Crystal, Space group, Case, Theory, Remark, Result
HoCoNi2B2, "Cmmm, orthorhombic", -, LDA, -, shear modulus 133 GPa; Young's modulus 335 GPa
KBaHgAs, F-43m, -, GGA-PBEsol, doubtful, mean electronic relative permittivity 18.53; long-wavelength refractive index (mean over directions) 4.305
YSc2AlO6, R3, -, LDA, doubtful: it includes the strain energy of another functional's geometry, formation energy -3.65 eV per atom
In(101) coating on corundum-structured Ga2O3(11−20), -, -, r²SCAN+rVV10, -, spacing 2.15 Å
HfPdZnIn, "F-43m, cubic", -, r²SCAN, -, mean Bader basin volume (Hf) 14.7 Å³; mean Bader basin volume (Pd) 20.8 Å³; mean Bader basin volume (Zn) 16.1 Å³; mean Bader basin volume (In) 18.4 Å³
tetragonal InGaAs2(001) [zincblende (100)]/cubic CrN(100), -, -, r²SCAN+rVV10, -, shortest distance across 1.98 Å
Sc2AsS, "P63/mmc, hexagonal", -, r²SCAN, -, reflectance (450 nm) 28 %; reflectance (550 nm) 28 %; reflectance (633 nm) 27 %; reflectance (650 nm) 27 %
VW4Se10, R3m, -, r²SCAN+rVV10, -, formation energy -0.66 eV per atom
AgPt2Te3, "P-3m1, trigonal", -, r²SCAN, "metallic, and in good metals electrons carry most of the heat", bulk over shear modulus 2.62; longitudinal sound speed 2.81 km/s; transverse sound speed 1.41 km/s; mean sound speed 1.59 km/s; Debye temperature 162 K; minimum lattice thermal conductivity 0.37 W/(m K)
Ca3Cu4Ga2, "C2/m, monoclinic", -, r²SCAN, -, volume 19.8 Å³ per atom
Rb4P2S6·6H2O, "P21/c, monoclinic", "(100) surface plane, terminated by a half layer of H, with H, O, H, O, H, a half layer of H and Rb beneath, from the bulk band edges", HSE, -, surface ionization energy 4.97 eV
Ga3O3(PO4), "R3m, rhombohedral", vanadium atom occupying a gallium lattice site, r²SCAN with HSE06 band edges, -, transition level above valence band (+2/+1) 1.67 eV; transition level below conduction band (+2/+1) 3.76 eV; transition level above valence band (+1/0) 3.11 eV; transition level below conduction band (+1/0) 2.33 eV
YCoRhSi2, "I-4m2, tetragonal", -, r²SCAN, -, states at the Fermi level per eV per atom of its element (Y 4d) 0.60; states at the Fermi level per eV per atom of its element (Co 3d) 0.68; states at the Fermi level per eV per atom of its element (Rh 4d) 0.33; states at the Fermi level per eV per atom of its element (Si 3p) 0.21
ordered Sn2SiTe0.5SeS2.5, "P1, triclinic", (011) surface plane, r²SCAN+rVV10, -, surface energy 0.26 J/m²
Fe8SiO12, "P21/m, monoclinic", -, r²SCAN+U, -, electron effective mass 24.00 electron masses
Cu2AgZn2, "P4/mbm, tetragonal", -, r²SCAN, -, formation energy -0.03 eV per atom
MnPaF6, "R-3, rhombohedral", -, HSE, -, calculated least direct gap 3.57 eV
La4CuIn3, "Pmm2, orthorhombic", -, r²SCAN, without LO-TO splitting, highest zone-center phonon 161 cm⁻¹
ZnNbF6, P312, -, r²SCAN, -, mean on site force constant (Zn) 164 N/m; mean on site force constant (Nb) 514 N/m; mean on site force constant (F) 121 N/m
ScZr14Ti, Amm2, -, r²SCAN, -, field gradient Vzz (Sc) -0.51 ×10²¹ V/m²; field gradient's asymmetry (Sc) 0.41; quadrupole coupling size (Sc) 2.69 MHz; highest NQR line (Sc) 0.567 MHz; field gradient Vzz (Ti) -0.81 ×10²¹ V/m²; field gradient's asymmetry (Ti) 0.36
CaScS2F, "P4/nmm, tetragonal", -, r²SCAN, -, electron density of states mass 0.98 m_e; effective density of conduction states at 300 K 2.4e+19 per cm³; distance to the next conduction band 0.52 eV; hole mass 1.4 m_e; hole density of states mass 9.3 m_e; effective density of valence states at 300 K 7.2e+20 per cm³
Nd2NCl3, Pbcn, "(010) surface, ending in 0.5 Cl (out of NCl) over Nd, Cl, NCl0.5 (out of NCl) and Cl, from the bulk band edges", HSE, 4f levels left out, surface electron affinity 2.19 eV
Dy3InC, "Pm-3m, cubic", -, r²SCAN, -, "electrons per atom (filled shells, Dy 5d) 1.9; electrons per atom (filled shells, In 5s) 1.2; band centre from the Fermi level (filled shells, In 5s) -5.27 eV; electrons per atom (filled shells, In 5p) 2.6; band centre from the Fermi level (filled shells, In 5p) -1.13 eV; electrons per atom (filled shells, C 2p) 3.3"
tricobalt carbide, "Pnma, orthorhombic", -, r²SCAN+SOC, -, magnetic anisotropy constant 0.60 MJ/m³; magnetic anisotropy energy 0.045 meV per magnetic atom; magnetic anisotropy field 1.2 T; magnetic hardness parameter 0.69; bound on the energy product 320 kJ/m³; spin magnetisation 1.27 T
AsP5, "Cm, monoclinic", at 300 kelvin, r²SCAN+rVV10, -, median speed (heat carriers along the best direction) 2.6 km/s; median lifetime (heat carriers along the best direction) 22 ps
BaP3, "C2/m, monoclinic", -, HSE, -, calculated least direct gap 1.07 eV; calculated band gap with spin-orbit coupling 0.95 eV
Pu2(SO4)3, C2/c, -, r²SCAN+U, -, nearest neighbours (S–O) 1.47 Å; nearest neighbours (Pu–O) 2.33 Å
TlGaF6, "R-3, rhombohedral", -, an optimally tuned hybrid with spin-orbit coupling, -, calculated band gap 7.29 eV
Nb2Pd4Pt, "C2/m, monoclinic", -, r²SCAN, -, states at the Fermi level per eV per atom of its element (Nb 4d) 1.43; states at the Fermi level per eV per atom of its element (Pd 4d) 0.31; states at the Fermi level per eV per atom of its element (Pt 5d) 0.36
In2Hf3S6, "C2/m, monoclinic", -, r²SCAN, -, mean interband ε2 from 800 to 2500 nm 7.0
NdAuO3, "Pbcm, orthorhombic", -, r²SCAN, -, distance to the next valence band 0.00 eV
ZrS2, P63mc, -, HSE06+SOC, -, undoped carriers of each sign (900 K) 6.5e+15 per cm³